Calculated properties

We ran r2SCAN+rVV10 on CrTeSe4 (P2/m) and found that its barycentre of the filled part of the Se 4p band referenced to the Fermi energy is -2.73 eV.
We ran r²SCAN on ordered MgGa2.5Al0.5 (Pbam) and found that its average Bader charge of Mg is 1.58 e, its average Bader charge of Ga is -0.69 e and its average Bader charge of Al is 0.29 e.
We ran MS-PBEl on ZrIrCoZn (F-43m) and found that its theoretical VBM–CBM gap is 0.00 eV.
We ran HSE on ErNbN2 (P63/mmc) (remark: 4f levels left out) and found that its theoretical direct gap Eg^dir is 0.76 eV and its bandgap calculated with spin–orbit coupling (SOC) is 0.46 eV.
When Ti5O2 (C2/c) is calculated with r²SCAN, the plasma frequency is 1.83 eV, the Fermi-surface rms average of vF is 2.11 ×10⁵ m/s, the ρλ is 32.9 ×10⁻¹⁶ Ω m², the minimum unscreened plasma frequency is 1.61 eV, the ωp,max is 2.15 eV and the ρ0λ along the best axis is 24.5 ×10⁻¹⁶ Ω m².
We ran r²SCAN on Na4Pm3YS8 (R-3m) and found that its E above hull is 3 meV per atom and its density is 3.81 g/cc.
We ran r²SCAN on La2ZnGa (P4/mmm) and found that its imaginary dielectric function ε2 (interband only) at 3 eV is 10 and its imaginary dielectric function ε2 (interband only) at 5 eV is 6.3.
When Ba2In2O5 (Pmm2) is calculated with r²SCAN, the vibrational contribution to the free energy at 50 K is 46 meV per atom, the vibrational contribution to the free energy at 100 K is 43 meV per atom, the vibrational contribution to the free energy at 200 K is 27 meV per atom, the vibrational contribution to the free energy at 298 K is 2 meV per atom, the vibrational contribution to the free energy at 600 K is -114 meV per atom and the vibrational contribution to the free energy at 1000 K is -325 meV per atom.
We ran HSE on Mg3HgTe4 (P-43m) and found that its lattice thermal conductivity along the a axis at 300 K from the Boltzmann transport equation with HSE06 is 3.06 W/m·K, its bb component of the lattice thermal conductivity tensor at 300 K (BTE with HSE06 force constants) is 3.06 W/m·K, its lattice thermal cond. κ_latt ∥ c (T = 300 K, HSE06, Boltzmann eq.) is 3.06 W/m·K, its phonon MFP at 50% of cumulative κL at 300 K from the HSE06 Boltzmann transport equation is 50.8 nm, its orientation-averaged phonon thermal conductivity at 300 K excluding phonon-isotope scattering (BTE with the HSE06 hybrid functional) is 3.12 W/m·K and its fraction of the scattering of heat-carrying phonons arising from four-phonon (4ph) processes in an HSE06 Boltzmann transport calculation at 300 K is 21.5 %.
When Ca-site La (La_Ca) in BaCaMgAsP (Cmc21) (under the most favorable growth conditions for the defect) is calculated with r2SCAN+rVV10 with HSE06 band edges (remark: further charges may be stable), the formation energy with the Fermi level at midgap is -0.02 eV.
We ran r²SCAN on Ag2ZnGa3 (Pmm2) and found that its reflectance at a wavelength of 450 nm is 81 %, its reflectance at a wavelength of 550 nm is 83 %, its reflectance at a wavelength of 633 nm is 83 % and its reflectance at a wavelength of 650 nm is 83 %.
We ran r2SCAN with HSE06 band edges on an O vacancy (V_O) in CaTa2O(P4O13)(P2O7) (C2/m) (4i site at (0.28, 0, 0.46)) (remark: further charges may be stable) and found that its E(+2/+1) - E_VBM is 3.59 eV and its E_CBM - E(+2/+1) is 1.23 eV.
We ran r2SCAN with HSE06 band edges on Ba-site K (K_Ba) in NiAs-type BaO and found that its ZPL (e⁻ capture at q = 0) is 3.36 eV, its reorganisation energy λ for electron capture by a centre of charge 0 is 0.72 eV, its avg. phonon energy (e⁻ capture at q = 0) is 33 meV, its Huang–Rhys factor (lower bound) for electron capture in the 0 charge state is 21.8, its classical energy barrier to non-radiative electron capture by the defect in charge state 0 is 2.45 eV and its PL peak position for radiative electron capture by the 0 charge state is 2.65 eV.
We ran PBEsol+SOC on ZnRh2NiC (P4/mmm) and found that its electronic density of states near the Fermi level (within about 0.2 eV) is 0.265 states/eV per atom.
When Ba3Sr2Ag3 (Cmcm) is calculated with r²SCAN, the Sr local moment is 0.04 Bohr magnetons.
We ran r²SCAN on glaserite-type K3HoV2O8 and found that its Vzz(V) is -2.78 ×10²¹ V/m², its asymmetry parameter of the electric field gradient at V is 0.00, its absolute value of eQV_zz/h at the vanadium nucleus is 3.49 MHz and its position of the highest-frequency peak in the vanadium NQR spectrum is 0.748 MHz.
When MoRh2Ir (Amm2) is calculated with r²SCAN, the ρ × λ (worst axis) is 10.3 ×10⁻¹⁶ Ω m².
We ran r²SCAN on La4CNCl2 (P2/m) and found that its ΔHf is -1.57 eV per atom.
When alpha-PdBi2 is calculated with r²SCAN, the modulus of rigidity (G) is 20.1 GPa, the Young's modulus is 54.0 GPa, the ν is 0.34, the density is 11.3 g/cc, the bulk modulus B is 56.9 GPa and the A^U is 0.56. Measurements on it find a density of 11.5 g/cm³ (froodite, synthetic, measured).
We ran r²SCAN on Nb3O (R-3c) and found that its N_4d(EF) of Nb in states/(eV·Nb atom) is 0.74 and its N_2p(EF) of O in states/(eV·O atom) is 0.041.
We ran r²SCAN on Sc2Fe2In (C2/m) and found that its n(In 5p) per atom summed over filled states is 2.9 and its barycentre of the filled part of the In 5p band referenced to the Fermi energy is -2.47 eV.
When scheelite HfGeO4 is calculated with r²SCAN, the hole effective mass in the Fröhlich model is 4.0 m₀ and the electron effective mass in the Fröhlich model is 0.91 m₀.
We ran RS-DDH on AgAu2TeSe3I (Cm) and found that its theoretical VBM–CBM gap is 1.33 eV.
When BaPdInSn2 (I4mm) is calculated with HSE, the wavenumber of the lowest-lying optical phonon at the Brillouin zone centre (negative if imaginary) is 47.62 cm⁻¹.
When BiNiV2O8 (P-3m1) is calculated with r2SCAN+U, the K/G is 3.00, the longitudinal wave velocity is 5.40 km/s, the shear sound velocity is 2.60 km/s, the mean acoustic wave velocity is 2.92 km/s, the Debye characteristic temperature is 362 K and the theoretical minimum κL is 1.0 W/m·K.
When BaNi2Ge (I4/mcm) is calculated with a learned potential, on a structure that the potential relaxed and DFT didn't, the MLIP-relaxed volume (no DFT relaxation) is 23.29 Å³ per atom, the E_f (MLIP energy and geometry, not DFT-relaxed) is -0.169 eV per atom and the ΔE_MLIP vs. competing phases (MLIP-relaxed, not DFT-relaxed) is 249 meV per atom.
When Y3Bi2Se (P-3m1) is calculated with r2SCAN+rVV10, the abs. cross section per particle volume (small sphere in water, 400–700 nm) is 13 μm²/μm³ and the abs. cross section per particle volume (small sphere in water, 700–1350 nm) is 8.2 μm²/μm³.
When CoNi2Pd (P4/mmm) is calculated with r²SCAN, the minimum cobalt–nickel bond distance d_min is 2.44 Å and the shortest Pd–Pd bond length is 2.59 Å.
When CaNi2Si (Cmcm) is calculated with r²SCAN, the unscreened Drude plasma frequency ħω_p is 4.50 eV, the minimum unscreened plasma energy over polarizations is 1.57 eV, the lowest bulk plasmon energy is 5.02 eV, the −ε1/ε2 at 633 nm is 0.13, the total solar absorptance of an opaque surface is 44 % and the VLT (10 nm film) is 30 %.
When a random alloy of V0.875Ti0.125O2 (Pmma) is calculated with r2SCAN+U (remark: The cell didn't keep the structure that is given, since the atoms of one kind of site moved 0.17 Å together, so its values are those of a distorted form), the alloy mixing energy E_mix is 3.8 meV per atom, the Ω (regular solution model) is 0.104 eV per shared site, the net spin magnetic moment per atom is 0.29 Bohr magnetons per atom, the density is 4.60 g/cc and the volume expansion relative to Vegard's rule is 0.1 %.
We ran HSE06 + SOC on BaAgSb (P63/mmc) and found that its intrinsic σ/τ at 300 K is 0.0030 ×10¹⁸ per Ω m s, its intrinsic σ/τ at 600 K is 0.19 ×10¹⁸ per Ω m s and its intrinsic σ/τ at 900 K is 0.97 ×10¹⁸ per Ω m s.
When ordered Hf0.25Ti0.75Ir(101) (I4/mmm) (sites: 2) is calculated with the study of adsorption in the RPA (on RPBE's orbitals and structures), the RPA site-preference energy of CO (top minus best other site) is 0.08 eV.